Computed values

We ran r2SCAN+rVV10 on Ca2LaIr in Cmcm (remark: metallic, and in good metals electrons carry most of the heat) and found that its ratio of bulk to shear moduli (K/G) is 1.77, its v_l is 3.16 km s⁻¹, its shear wave velocity is 1.79 km s⁻¹, its average speed of sound is 1.99 km s⁻¹, its Debye temperature T_D is 189 K and its amorphous limit of the lattice thermal conductivity is 0.38 W/m·K. When TaNb2W in F-43m is calculated with r2SCAN meta-GGA (remark: metallic, and in good metals electrons carry most of the heat), the ratio of bulk to shear moduli (K/G) is 4.19, the v_l is 4.64 km s⁻¹, the shear wave velocity is 1.97 km s⁻¹, the average speed of sound is 2.23 km s⁻¹, the Debye temperature T_D is 257 K and the amorphous limit of the lattice thermal conductivity is 0.71 W/m·K. We ran r2SCAN meta-GGA on monoclinic ZrSc₃ in P2₁/m, monoclinic (remark: metallic, and in good metals electrons carry most of the heat) and found that its ratio of bulk to shear moduli (K/G) is 1.65, its v_l is 5.50 km s⁻¹, its shear wave velocity is 3.19 km s⁻¹, its average speed of sound is 3.54 km s⁻¹, its Debye temperature T_D is 363 K and its amorphous limit of the lattice thermal conductivity is 0.78 W/m·K. When Nb6PdAu in Pm-3 is calculated with r2SCAN meta-GGA (remark: metallic, and in good metals electrons carry most of the heat), the ratio of bulk to shear moduli (K/G) is 2.71, the v_l is 5.33 km s⁻¹, the shear wave velocity is 2.65 km s⁻¹, the average speed of sound is 2.98 km s⁻¹, the Debye temperature T_D is 341 K and the amorphous limit of the lattice thermal conductivity is 0.88 W/m·K. We ran r2SCAN meta-GGA on rhombohedral magnesia in R-3m, rhombohedral and found that its ratio of bulk to shear moduli (K/G) is 1.68, its v_l is 9.08 km s⁻¹, its shear wave velocity is 5.23 km s⁻¹, its average speed of sound is 5.81 km s⁻¹, its Debye temperature T_D is 820 K and its amorphous limit of the lattice thermal conductivity is 2.4 W/m·K. In the lab, MgO (periclase, Fm-3m) shows a longitudinal speed of sound of 9.7 km/s (298 K, isotropic aggregate (VRH)) and a Debye temperature of 946 K (single crystal). In the lab, MgO (rock salt, Fm-3m) shows a transverse speed of sound of 6.051 km/s (298 K, Hill average from single-crystal constants, ultrasonic pulse). We ran r2SCAN+U on monoclinic Mn₃LaSr₂O₉ in C2/c, monoclinic and found that its ratio of bulk to shear moduli (K/G) is 1.89, its v_l is 7.01 km s⁻¹, its shear wave velocity is 3.90 km s⁻¹, its average speed of sound is 4.34 km s⁻¹, its Debye temperature T_D is 575 K and its amorphous limit of the lattice thermal conductivity is 1.6 W/m·K. We ran r2SCAN meta-GGA on orthorhombic RuMnV₆ in Amm2, orthorhombic (remark: metallic, and in good metals electrons carry most of the heat) and found that its ratio of bulk to shear moduli (K/G) is 2.33, its v_l is 5.77 km s⁻¹, its shear wave velocity is 3.01 km s⁻¹, its average speed of sound is 3.37 km s⁻¹, its Debye temperature T_D is 428 K and its amorphous limit of the lattice thermal conductivity is 1.2 W/m·K. We ran r2SCAN meta-GGA on Sr3Zn8In3 in Immm (remark: metallic, and in good metals electrons carry most of the heat) and found that its ratio of bulk to shear moduli (K/G) is 1.83, its v_l is 3.77 km s⁻¹, its shear wave velocity is 2.12 km s⁻¹, its average speed of sound is 2.36 km s⁻¹, its Debye temperature T_D is 251 K and its amorphous limit of the lattice thermal conductivity is 0.57 W/m·K. When rhombohedral Sc₈Ge₃PSe₄ in R-3m, rhombohedral is calculated with r2SCAN meta-GGA (remark: metallic, and in good metals electrons carry most of the heat), the ratio of bulk to shear moduli (K/G) is 1.49, the v_l is 5.83 km s⁻¹, the shear wave velocity is 3.47 km s⁻¹, the average speed of sound is 3.84 km s⁻¹, the Debye temperature T_D is 418 K and the amorphous limit of the lattice thermal conductivity is 0.95 W/m·K. When SrY2CrN4 in Cmcm is calculated with r2SCAN meta-GGA, the ratio of bulk to shear moduli (K/G) is 1.73, the v_l is 6.77 km s⁻¹, the shear wave velocity is 3.87 km s⁻¹, the average speed of sound is 4.30 km s⁻¹, the Debye temperature T_D is 522 K and the amorphous limit of the lattice thermal conductivity is 1.3 W/m·K. When tetragonal GaMgAg₂Se₄ in I-4, tetragonal is calculated with r2SCAN+rVV10 (remark: metallic, and in good metals electrons carry most of the heat), the ratio of bulk to shear moduli (K/G) is 5.84, the v_l is 3.66 km s⁻¹, the shear wave velocity is 1.37 km s⁻¹, the average speed of sound is 1.55 km s⁻¹, the Debye temperature T_D is 157 K and the amorphous limit of the lattice thermal conductivity is 0.41 W/m·K. When tetragonal Ga₅Cu in I4/mcm, tetragonal is calculated with r2SCAN meta-GGA (remark: metallic, and in good metals electrons carry most of the heat), the ratio of bulk to shear moduli (K/G) is 2.86, the v_l is 4.01 km s⁻¹, the shear wave velocity is 1.96 km s⁻¹, the average speed of sound is 2.20 km s⁻¹, the Debye temperature T_D is 257 K and the amorphous limit of the lattice thermal conductivity is 0.68 W/m·K. We ran r2SCAN+rVV10 on Cs2Sn2O3 in Pnma and found that its ratio of bulk to shear moduli (K/G) is 1.61, its v_l is 2.51 km s⁻¹, its shear wave velocity is 1.46 km s⁻¹, its average speed of sound is 1.62 km s⁻¹, its Debye temperature T_D is 163 K and its amorphous limit of the lattice thermal conductivity is 0.34 W/m·K. When YFe2In in Pmma is calculated with r2SCAN meta-GGA (remark: metallic, and in good metals electrons carry most of the heat), the ratio of bulk to shear moduli (K/G) is 1.80, the v_l is 4.60 km s⁻¹, the shear wave velocity is 2.60 km s⁻¹, the average speed of sound is 2.89 km s⁻¹, the Debye temperature T_D is 324 K and the amorphous limit of the lattice thermal conductivity is 0.77 W/m·K. We ran r2SCAN meta-GGA on NiRh2B2 in C2/c (remark: metallic, and in good metals electrons carry most of the heat) and found that its ratio of bulk to shear moduli (K/G) is 3.85, its v_l is 5.67 km s⁻¹, its shear wave velocity is 2.49 km s⁻¹, its average speed of sound is 2.81 km s⁻¹, its Debye temperature T_D is 389 K and its amorphous limit of the lattice thermal conductivity is 1.3 W/m·K. We ran r2SCAN+U on monoclinic V₃O₄F₂ in Pc, monoclinic and found that its ratio of bulk to shear moduli (K/G) is 2.16, its v_l is 8.14 km s⁻¹, its shear wave velocity is 4.35 km s⁻¹, its average speed of sound is 4.86 km s⁻¹, its Debye temperature T_D is 659 K and its amorphous limit of the lattice thermal conductivity is 1.9 W/m·K. We ran r2SCAN meta-GGA on Zr8NbBi2 in C2/m (remark: metallic, and in good metals electrons carry most of the heat) and found that its ratio of bulk to shear moduli (K/G) is 4.18, its v_l is 3.99 km s⁻¹, its shear wave velocity is 1.70 km s⁻¹, its average speed of sound is 1.92 km s⁻¹, its Debye temperature T_D is 201 K and its amorphous limit of the lattice thermal conductivity is 0.51 W/m·K. When monoclinic SnGe₂O₆ in C2/c, monoclinic is calculated with r2SCAN meta-GGA, the ratio of bulk to shear moduli (K/G) is 1.54, the v_l is 5.38 km s⁻¹, the shear wave velocity is 3.18 km s⁻¹, the average speed of sound is 3.52 km s⁻¹, the Debye temperature T_D is 442 K and the amorphous limit of the lattice thermal conductivity is 1.2 W/m·K. We ran r2SCAN meta-GGA on monoclinic In₃Rh₂Y₂ in C2/m, monoclinic (remark: metallic, and in good metals electrons carry most of the heat) and found that its ratio of bulk to shear moduli (K/G) is 2.63, its v_l is 4.29 km s⁻¹, its shear wave velocity is 2.16 km s⁻¹, its average speed of sound is 2.42 km s⁻¹, its Debye temperature T_D is 259 K and its amorphous limit of the lattice thermal conductivity is 0.62 W/m·K. We ran r2SCAN meta-GGA on BaPd3Au2 in P6/mmm (remark: metallic, and in good metals electrons carry most of the heat) and found that its ratio of bulk to shear moduli (K/G) is 2.50, its v_l is 3.75 km s⁻¹, its shear wave velocity is 1.91 km s⁻¹, its average speed of sound is 2.14 km s⁻¹, its Debye temperature T_D is 233 K and its amorphous limit of the lattice thermal conductivity is 0.56 W/m·K. We ran r2SCAN meta-GGA on Sc12Cu5In in Immm (remark: metallic, and in good metals electrons carry most of the heat) and found that its ratio of bulk to shear moduli (K/G) is 2.01, its v_l is 5.34 km s⁻¹, its shear wave velocity is 2.92 km s⁻¹, its average speed of sound is 3.26 km s⁻¹, its Debye temperature T_D is 354 K and its amorphous limit of the lattice thermal conductivity is 0.83 W/m·K. We ran r2SCAN meta-GGA on orthorhombic Ta₇B₄C₄ in Immm, orthorhombic (remark: metallic, and in good metals electrons carry most of the heat) and found that its ratio of bulk to shear moduli (K/G) is 1.49, its v_l is 6.61 km s⁻¹, its shear wave velocity is 3.93 km s⁻¹, its average speed of sound is 4.36 km s⁻¹, its Debye temperature T_D is 587 K and its amorphous limit of the lattice thermal conductivity is 1.7 W/m·K. We ran r2SCAN+rVV10 on monoclinic C₁₂H₁₂Cu₂O₄S₄ in P2₁/c, monoclinic and found that its ratio of bulk to shear moduli (K/G) is 1.58, its v_l is 4.13 km s⁻¹, its shear wave velocity is 2.42 km s⁻¹, its average speed of sound is 2.68 km s⁻¹, its Debye temperature T_D is 354 K and its amorphous limit of the lattice thermal conductivity is 0.98 W/m·K. When tetragonal SnPd₉Ti₂ in P4/mmm, tetragonal is calculated with r2SCAN meta-GGA (remark: metallic, and in good metals electrons carry most of the heat), the ratio of bulk to shear moduli (K/G) is 2.26, the v_l is 5.25 km s⁻¹, the shear wave velocity is 2.77 km s⁻¹, the average speed of sound is 3.10 km s⁻¹, the Debye temperature T_D is 373 K and the amorphous limit of the lattice thermal conductivity is 0.98 W/m·K. We ran r2SCAN+rVV10 on trigonal Nb₂CSe₂ in P-3m1, trigonal (remark: metallic, and in good metals electrons carry most of the heat) and found that its ratio of bulk to shear moduli (K/G) is 1.42, its v_l is 4.51 km s⁻¹, its shear wave velocity is 2.72 km s⁻¹, its average speed of sound is 3.00 km s⁻¹, its Debye temperature T_D is 345 K and its amorphous limit of the lattice thermal conductivity is 0.82 W/m·K. When Ba2AuP3 in P21/c is calculated with r2SCAN+rVV10, the ratio of bulk to shear moduli (K/G) is 1.85, the v_l is 4.00 km s⁻¹, the shear wave velocity is 2.24 km s⁻¹, the average speed of sound is 2.49 km s⁻¹, the Debye temperature T_D is 252 K and the amorphous limit of the lattice thermal conductivity is 0.54 W/m·K. We ran r2SCAN meta-GGA on monoclinic MnCa₂N₂ in C2/m, monoclinic and found that its ratio of bulk to shear moduli (K/G) is 1.71, its v_l is 6.60 km s⁻¹, its shear wave velocity is 3.78 km s⁻¹, its average speed of sound is 4.20 km s⁻¹, its Debye temperature T_D is 501 K and its amorphous limit of the lattice thermal conductivity is 1.3 W/m·K. We ran r2SCAN meta-GGA on Sc4Pd2Al in R-3m (remark: metallic, and in good metals electrons carry most of the heat) and found that its ratio of bulk to shear moduli (K/G) is 3.71, its v_l is 4.88 km s⁻¹, its shear wave velocity is 2.17 km s⁻¹, its average speed of sound is 2.45 km s⁻¹, its Debye temperature T_D is 269 K and its amorphous limit of the lattice thermal conductivity is 0.70 W/m·K. We ran r2SCAN meta-GGA on trigonal ScYCF₂ in P3m1, trigonal and found that its ratio of bulk to shear moduli (K/G) is 1.76, its v_l is 6.94 km s⁻¹, its shear wave velocity is 3.95 km s⁻¹, its average speed of sound is 4.39 km s⁻¹, its Debye temperature T_D is 551 K and its amorphous limit of the lattice thermal conductivity is 1.5 W/m·K. We ran r2SCAN meta-GGA on tetragonal RuLaGe in I4/mmm, tetragonal (remark: metallic, and in good metals electrons carry most of the heat) and found that its ratio of bulk to shear moduli (K/G) is 1.73, its v_l is 3.94 km s⁻¹, its shear wave velocity is 2.25 km s⁻¹, its average speed of sound is 2.50 km s⁻¹, its Debye temperature T_D is 264 K and its amorphous limit of the lattice thermal conductivity is 0.59 W/m·K. We ran r2SCAN+rVV10 on trigonal MoWTeSe₃ in P3m1, trigonal and found that its ratio of bulk to shear moduli (K/G) is 1.37, its v_l is 3.42 km s⁻¹, its shear wave velocity is 2.08 km s⁻¹, its average speed of sound is 2.30 km s⁻¹, its Debye temperature T_D is 245 K and its amorphous limit of the lattice thermal conductivity is 0.54 W/m·K. When monoclinic ZnIr₂Mg₈ in C2/m, monoclinic is calculated with r2SCAN meta-GGA (remark: metallic, and in good metals electrons carry most of the heat), the ratio of bulk to shear moduli (K/G) is 1.93, the v_l is 4.48 km s⁻¹, the shear wave velocity is 2.48 km s⁻¹, the average speed of sound is 2.77 km s⁻¹, the Debye temperature T_D is 313 K and the amorphous limit of the lattice thermal conductivity is 0.76 W/m·K.